Formula  Symmetry  System  Method  Remark  Result
Y2ScPt6Pd3  C2/m  +0.75% biaxial strain in the (010) plane  DFT (PBEsol)  -  lowest optical-branch frequency at the BZ center (negative for an imaginary mode) 73.00 cm-1
B2 Ga1 Ru5 Ti2  P4/mbm, tetragonal  -  r2SCAN meta-GGA  -  Ga 4p PDOS per atom integrated over occupied states 2.3; mean energy of the filled gallium 4p states measured from the Fermi level -3.40 eV; B 2p PDOS per atom integrated over occupied states 2.4; mean energy of the filled boron 2p states measured from the Fermi level -4.21 eV
Au1 La2 O4  I4/mmm, tetragonal  -  r2SCAN meta-GGA  -  unscreened intraband plasma energy 3.91 eV; lowest principal unscreened plasma frequency 0.02 eV; lowest plasmon excitation energy 2.00 eV; interband transition threshold 3.01 eV; energy width of the transparent range above the plasmon 1.01 eV; solar-weighted absorptance of an optically thick sample 57 %
Ga4 Ir2 Sc1 Zr1  Amm2, orthorhombic  -  r2SCAN meta-GGA  -  Sc 3d PDOS per atom integrated over occupied states 1.8; mean energy of the filled scandium 3d states measured from the Fermi level -2.15 eV; Zr 4d PDOS per atom integrated over occupied states 2.9; mean energy of the filled zirconium 4d states measured from the Fermi level -2.36 eV; Ir 5d PDOS per atom integrated over occupied states 8.0; mean energy of the filled iridium 5d states measured from the Fermi level -2.84 eV
Ba3P14  P21/c  holes  r²SCAN + spin-orbit coupling  -  (S²σ/τ)_max at T = 300 K 7.7 ×10¹⁰ W/(m K² s); (S²σ/τ)_max at T = 600 K 11 ×10¹⁰ W/(m K² s); (S²σ/τ)_max at T = 900 K 12 ×10¹⁰ W/(m K² s)
Mg(10-10) [P63/mmc] covered by Ti2InN(0001) [P63/mmc], fit 2  -  -  r²SCAN+rVV10  -  ideal work of separation (W_sep) 2.98 J/m2; smallest cross-interface atomic separation 2.98 Å; contact potential 1.25 eV
Cu2 Ge1 Te4 Zn1  I-42m, tetragonal  (110) slab, Cu2Te2-terminated, with ZnGeTe2 beneath  r²SCAN+rVV10  -  vacuum work function 5.26 eV
Cl2 Nd1 O2 Sm1  P4mm, tetragonal  -  r2SCAN meta-GGA  -  effective mass of electrons 0.52 m_e
Bi1 Cs1 Sn1  P63mc, hexagonal  (11-20) slab, 9.2 Å slab  DFT (PBEsol)  -  surface electron affinity χ 3.02 eV
Ag3InAl2Se6  I212121  -  DFT (PBEsol)  -  effective mass of electrons 0.09 m_e
Ca5 Ga4 Zn1  P4/mmm, tetragonal  -  r2SCAN meta-GGA  -  C11 58.9 GPa; C12 31.7 GPa; C13 32.3 GPa; C33 58.7 GPa; C44 43.7 GPa; C66 43.4 GPa
ordered Hf0.25Ti0.75Au  Fmm2, orthorhombic  -  MACE-MPA-0 (machine-learned potential)  -  average volume per atom 17.7 Å³/atom
C1 Fe1 Ge1 Sc2  P4/mmm, tetragonal  -  r2SCAN meta-GGA  -  minimum Fe–C interatomic distance 1.89 Å; minimum Sc–C interatomic distance 2.26 Å; minimum Sc–Ge interatomic distance 2.95 Å
Ag2 In1  -  (001) thin film, ~12 Å slab cut parallel to {0001} of the hexagonal parent structure, with Sn occupying the outermost In sites  r2SCAN meta-GGA  -  density of states N(E) averaged over approximately EF ± 0.2 eV 0.317 states/eV per atom
Fm-3m Pt(111) on P-3m1 SrMg2As2(0001)  -  -  r²SCAN+rVV10 with HSE06 band edges  this method failed a lab check: a barrier's change between two metals on one substrate  Ec − EF at the interface 0.95 eV; EF − Ev at the interface 0.91 eV
Co2 Mg1 Sc6  Immm, orthorhombic  -  r2SCAN meta-GGA  -  mean Sc Bader volume 16.2 Å3; mean Mg Bader volume 28.5 Å3; mean Co Bader volume 29.4 Å3